Calculated properties

We ran r2SCAN+U on RbKMnF6 (F-43m) and found that its stiffness matrix element C11 is 34.3 GPa, its stiffness matrix element C12 is 15.5 GPa and its stiffness matrix element C44 is 10.5 GPa. When WC-type MoP (+3.6% [11-20]/[0001] shear strain) is calculated with LDA, the lowest zone-centre optic mode frequency (negative when imaginary) is 382.1 cm-1. When Sr2IrPt3Ge4 (P-4m2) is calculated with r2SCAN, the volume-normalized absorption cross section of a small nanosphere in water (400–700 nm) is 26 μm²/μm³ and the volume-normalized absorption cross section of a small nanosphere in water (700–1350 nm) is 5.2 μm²/μm³. When C3H5CdNO2S (P2_12_12_1) is calculated with r2SCAN + SOC, the spin-orbit-induced spin splitting in the valence band is 4 meV and the spin splitting of the conduction band is 0.00 meV. We ran r2SCAN on ordered Ga0.2In0.8P0.4As0.6 (Imm2) and found that its longest Ga bond length in the first coordination shell is 2.492 angstrom. We ran HSE06 on ordered GeTe0.75S0.25 (P2/c) and found that its calculated band gap is 0.67 eV. We ran r2SCAN on intermetallic Mg2PdPt (Fm-3m) and found that its mean Bader effective charge QB of Mg is 1.61 e, its mean Bader effective charge QB of Pd is -1.18 e and its mean Bader effective charge QB of Pt is -2.03 e. When langasite-type TaGa3Sr3Si2O14 is calculated with revPBE+D3, the high-frequency dielectric constant is 3.42. We ran r2SCAN+rVV10 on Yb2Cu3Te4O12Cl4 (P-1) and found that its density ρ is 5.91 g cm⁻³. When Ba2ZrO4(001) deposited on CdTe(100) is calculated with r2SCAN+rVV10 with HSE06 band edges, the valence band discontinuity ΔEv (positive if higher in Ba2ZrO4) is -1.72 eV and the conduction band discontinuity ΔEc (positive if higher in Ba2ZrO4) is 1.60 eV. When titanium oxide (TiO2) (Pna2_1) (at the lattice parameters of GeO2) is calculated with PBEsol, the lowest zone-centre optic mode frequency (negative when imaginary) is 59.99 cm-1. We ran r2SCAN on intermetallic ScRuIrGa (F-43m) and found that its electron occupation of the 4s subshell per gallium atom is 1.1, its Ga 4s-band center vs. EF (occupied states) is -7.04 eV, its electron occupation of the 4p subshell per gallium atom is 2.2 and its Ga 4p-band center vs. EF (occupied states) is -3.41 eV. We ran HSE06 on the point defect O(Te) in trigonal Te and found that its (0/2-) transition level above the valence band is 0.52 eV. When V2CrBeB2O12 (C2) is calculated with HSE06, the calculated band gap is 3.36 eV. When (In2O3)0.389(GeO2)0.319(SiO2)0.292 glass is calculated with r2SCAN+rVV10 (remark: a learned potential made the glass), the density ρ is 5.407 g cm⁻³, the Young's modulus of elasticity is 93.390 GPa, the mean cation coordination number is 5.023, the average bond distance is 1.993 angstrom and the formation energy is -2.040 eV per atom. We ran r2SCAN+U on zinc manganese oxide (ZnMn3O7) (R-3) (evaluated at temperature T = 300 K) and found that its median phonon MFP for thermal transport is 180 nm, its median vg of heat-carrying phonons is 4.1 km s⁻¹ and its median τph (heat carriers) is 31 ps. We ran r2SCAN on intermetallic PdCu4 (P4_2/m) and found that its volume-normalized absorption cross section of a small nanosphere in water (400–700 nm) is 22 μm²/μm³ and its volume-normalized absorption cross section of a small nanosphere in water (700–1350 nm) is 4.1 μm²/μm³. We ran HSE06+D3 on ScHI2 (R3m) (+3% shear strain between [1-100] and [0001]) and found that its calculated Eg^dir is 3.322 eV, its harmonic average of the effective mass of holes over crystal directions is 0.843 m_e, its E_strained − E_unstrained is 0.260 meV atom⁻¹ and its stress in shear is 0.121 GPa. We ran r2SCAN+rVV10 on the PNF2 (100) surface (Cmc2_1) (top layer F, then PN) and found that its outward shift δz of outer F atoms with respect to mid-slab is 0.00 angstrom. We ran r2SCAN on tantalum molybdenum boride (TaMoB2) (Amm2) and found that its Fermi-level DOS projected onto Ta 5d orbitals (per eV per Ta atom) is 0.54, its Fermi-level DOS projected onto Mo 4d orbitals (per eV per Mo atom) is 0.69 and its Fermi-level DOS projected onto B 2p orbitals (per eV per B atom) is 0.097. We ran r2SCAN on orthorhombic RuTe2 and found that its CBM effective mass is 0.77 m_e. We ran r2SCAN+U on strontium manganese oxide (SrMn3O4) (P6_3mc) and found that its E_form is -2.19 eV per atom. We ran r2SCAN+U on CuFe(PO4)2 (P21/m) and found that its spacing between the uppermost valence band and the next one of like spin is 0.00 eV. We ran r2SCAN on Ba8Pd2Pt (C2/m) and found that its plasma frequency is 1.84 eV, its vF,rms is 3.05 ×10⁵ m/s, its product of resistivity and mean free path is 46.8 ×10⁻¹⁶ Ω m², its minimum plasma frequency is 1.53 eV, its largest principal plasma frequency is 2.22 eV and its product of bulk resistivity and mean free path (ρ0λ) along the optimal axis is 32.8 ×10⁻¹⁶ Ω m².